Calculated properties

WGdN₃ [P2₁/m] by r2SCAN → rate of change of the band gap with pressure 9.7 meV/GPa, calculated volumetric deformation potential of the energy gap -1.26 eV, calculated slope of the minimum direct gap vs. ln(V/V0) -2.27 eV, logarithmic volume derivative of the magnetic moment 0.01, bulk modulus B 131 GPa
Ho₂O₂CN₂ [P3̄m1] by r2SCAN (remark: 4f levels left out) → rate of change of the band gap with pressure 13.3 meV/GPa, calculated volumetric deformation potential of the energy gap -1.82 eV, calculated slope of the minimum direct gap vs. ln(V/V0) -2.03 eV, bulk modulus B 137 GPa